{"formula": "InIrRhTi", "sg": "I-4m2", "xc": "DFT-PBEsol", "lowest zone-center optical phonon frequency (negative if imaginary) [cm⁻¹]": 139.0, "phonon contribution to the basal-plane electrical resistivity at 300 K [μΩ·cm]": 46.89, "phonon contribution to the c-axis resistivity at 300 K [μΩ·cm]": 5.243, "total EPC strength λ": 0.208, "electron mean free path λ (300 K) [nm]": 14.49}
{"formula": "AuCuSn", "sg": "F-43m", "xc": "DFT (LDA)", "formation energy per atom [eV/atom]": -0.02}
{"formula": "BrHHfS", "case": "tantalum substitutional on hafnium (Ta_Hf) in a sheet, substitution level 1/9", "xc": "DFT-HSE06", "remark": "doubtful: it includes the strain energy of another functional's geometry", "substitutional energy [eV]": 3.17}
{"formula": "CaMnCl6", "sg": "C2", "case": "sheet, 1 layer", "xc": "DFT-r2SCAN", "largest atomic spin magnetic moment [Bohr magnetons]": 2.998}
{"formula": "CCr2Mn", "sg": "Pnma", "xc": "DFT-r2SCAN", "remark": "the magnetic order is undecided", "total magnetic moment per atom [μB per atom]": 0.21}
{"formula": "B2HfO6Sr", "sg": "R-3c", "xc": "AM05", "calculated minimum direct band gap [eV]": 5.301}
{"formula": "Co2O6SbSc", "sg": "R3", "xc": "DFT-r2SCAN", "remark": "not the ground state", "electron effective mass m* [m₀]": 2.31}
{"formula": "PdRh2Y5", "sg": "Fmmm", "case": "neutral antisite yttrium on the rhodium sublattice (Y_Rh), 32-atom simulation cell, with respect to the elemental phases", "xc": "SevenNet-l3i5 (machine-learned potential)", "energy of formation [eV]": 3.47}
{"formula": "C2H7N3Se2", "sg": "P-1", "xc": "HSE06+D3", "density ρ [g/cm3]": 2.583, "mean nearest-neighbour distance [Å]": 1.213, "a [Å]": 4.725, "unit-cell parameter b [Å]": 7.204, "cell length c [Å]": 9.013, "average Se-site bond length (first coordination sphere) [Å]": 1.881}
{"formula": "Ga2InZn3", "sg": "C2/m", "xc": "DFT-r2SCAN", "worst-axis ρ_0λ [×10⁻¹⁶ Ω m²]": 13.6}
{"formula": "Si2N2O(110) on polar orthorhombic ZrO2(110), coincidence cell 3", "xc": "r2SCAN+rVV10 with HSE06 band edges", "VBO (Si2N2O relative to ZrO2) [eV]": 0.913, "CBO (Si2N2O relative to ZrO2) [eV]": 2.06}
{"formula": "OsSSb", "sg": "Fdd2", "xc": "DD-RSH-CAM with spin-orbit coupling", "calculated DD-RSH-CAM E_g(min. direct) − E_g(fundamental) [eV]": 0.32}
{"formula": "Se6TiZr2", "sg": "C2/m", "xc": "rVV10", "volume per atom [A^3/atom]": 24.9}
{"formula": "Mn4SeTe3", "sg": "P-6m2", "xc": "DFT-r2SCAN", "compression modulus [GPa]": 57}
{"formula": "hexagonal trilithium phosphide", "sg": "P6_3/mmc", "case": "carbon substitutional on phosphorus (C_P)", "xc": "r2SCAN with HSE06 band edges", "emission FWHM at 300 K for hole capture in charge state -1 [eV]": 0.34}
{"formula": "S5SeTiZr2", "sg": "Cm", "case": "(001) biaxial strain, ε_∥ = -2.25%, ε_⊥ = 0", "xc": "HSE06+D3(BJ)", "calculated bandgap energy [eV]": 0.97}
{"formula": "SrSiN2", "sg": "P21/c", "case": "Fe on Sr's site", "xc": "r2SCAN with HSE06 band edges", "number of unpaired electrons in the +1 charge state": 5, "number of unpaired electrons in the 0 charge state": 4, "number of unpaired electrons in the -1 charge state": 3, "number of unpaired electrons in the -3 charge state": 1}
{"formula": "C2H6K3O8P", "sg": "P-1", "xc": "r2SCAN+rVV10", "elastic modulus c45 [GPa]": -1.8, "elastic modulus c46 [GPa]": 0.0, "elastic modulus c56 [GPa]": 3.1}
{"formula": "O5Si2Sn", "sg": "P-1", "xc": "r2SCAN+rVV10", "density ρ [g/cm3]": 3.79, "decomposition energy (negative if stable) [meV/atom]": 24, "cohesive energy (E_coh) [eV/atom]": 6.05}
{"formula": "BaPt2S3", "sg": "P4_12_12", "case": "yttrium substitutional on barium (Y_Ba), in the growth environment that most promotes this defect", "xc": "r2SCAN with HSE06 band edges", "formation energy ΔE_f with the Fermi level at the center of the bandgap [eV]": 1.99}
{"formula": "F3Sn", "sg": "R-3", "xc": "r2SCAN+rVV10", "total magnetic moment per atom [μB per atom]": 0.00}
{"formula": "alpha-VO(TeO3)", "sg": "P21/c", "xc": "DFT-HSE06", "ε_∞": 4.92, "index of refraction": 2.22, "optical birefringence": 0.155, "reflectance in the transparent region below the gap": 0.143, "electronic contribution to the polarizability [Å³ per formula unit]": 10.4}
{"formula": "Sb3Te5", "sg": "C2/m", "xc": "r2SCAN+rVV10", "formation energy per atom [eV/atom]": -0.12}
{"formula": "C49 zirconium disilicide", "case": "absolute temperature 300 K", "xc": "DFT-r2SCAN", "median mean free path of heat-carrying phonons [nm]": 44, "median speed of heat-carrying phonons [km s⁻¹]": 3.7, "median phonon scattering time for heat-carrying modes [ps]": 11}